Simulation summary

At the r2SCAN + spin-orbit coupling level, conduction electrons in BBrMg$_2$N$_2$ (C2/c, No. 15) shows a 600 K Seebeck coefficient when doped to 1e+18 carriers per cubic centimeter of -449 μV/K, a 600 K Seebeck coefficient when doped to 1e+19 carriers per cubic centimeter of -256 μV/K and a 600 K Seebeck coefficient when doped to 1e+20 carriers per cubic centimeter of -95 μV/K.

According to r2SCAN+rVV10, PbPuRb$_2$Te$_4$ (P2/m, No. 10) has an electron effective mass for density of states calculations of 6.3 mₑ, an effective density of states at the conduction band edge at 300 K of 4e+20 per cm³, a spacing of the two lowest conduction bands in the spin channel of the CBM of 0.05 eV, an effective mass (holes) of 1.5 mₑ, a m$_h$* (DOS) of 2.0 mₑ and a valence-band effective DOS at 300 K of 7.2e+19 per cm³.

According to r²SCAN, ZnCd2C3N6 (C2/m) (+1% biaxial strain in the (010) plane) has a total energy per atom referenced to zero strain of 1.729 meV per atom and an average in-plane stress (σ$_{xx}$ + σ$_{yy}$)/2 (tensile > 0) of 2.238 GPa.

At the r2SCAN+rVV10 level, Rb2Pu2ZrTe6 (C2/m) shows an occupation n_4p per Rb atom of 6.0, a DOS-weighted average of E − E$_{VBM}$ over occupied Rb 4p states of -11.63 eV, an occupation n_6d per Pu atom of 2.1, an occupation n_5f per Pu atom of 5.3, a DOS-weighted average of E − E$_{VBM}$ over occupied Pu 5f states of -0.83 eV and an occupation n_4d per Zr atom of 2.7.

At the r²SCAN level, YZr (Cmcm, No. 63) shows an interband imaginary permittivity ε″ at 3 eV of 14 and an interband imaginary permittivity ε″ at 5 eV of 3.9.

According to r²SCAN, the Ge(110)–TaV$_2$ interface has an interfacial energy per unit area (γ$_{int}$) of 0.41 J/m2.

At the r²SCAN level, F$_6$SnZn (Fm-3m, No. 225) shows a rigidity modulus of 34.8 GPa and a modulus of elasticity of 92.6 GPa.

At the GGA-PBEsol level, niobium at the silicon position ($\mathrm{Nb_{Si}}$) in thortveitite-type In$_2$O$_7$Si$_2$ (25% Nb substitution) (remark: doubtful) shows a net spin magnetization integrated over the cell of 0.361 μB.

According to r2SCAN+rVV10, Cs$_2$O$_5$Se$_2$ (Cm, No. 8) has a rigidity modulus of 11.9 GPa, a modulus of elasticity of 30.7 GPa, a Poisson's ratio of 0.29, a density of 4.46 g/cc, a bulk modulus B of 22.8 GPa and a Ranganathan–Ostoja-Starzewski anisotropy index of 0.72.

At the r2SCAN+rVV10 level, C$_{11}$H$_{11}$Cl$_4$N$_3$OPd (P-1, No. 2) shows a shortest N–H distance of 1.02 Å, a shortest C–H distance of 1.08 Å, a shortest C–O distance of 1.22 Å, a shortest C–N distance of 1.34 Å, a d$_{NN}$(C–C) of 1.37 Å and a shortest H–Cl distance of 2.15 Å.

At the r2SCAN+rVV10 level, As$_3$Ca$_2$GaInPt (P3m1, No. 156) shows a density of 6.16 g/cc, a signed distance to the hull of all other phases (positive above) of 165 meV per atom, an E$_{coh}$ of 3.96 eV/atom and a total DOS at the Fermi energy of 0.28 per eV per atom.

According to r2SCAN+rVV10, GeC (P63/mmc) (-3.6% uniaxial strain along [0001], other dimensions held) has a nearest-neighbor distance averaged over all atoms of 1.856 Å, a shortest center-to-vertex distance in the C coordination polyhedron of 1.856 Å and a maximum first-shell bond length around carbon of 1.856 Å.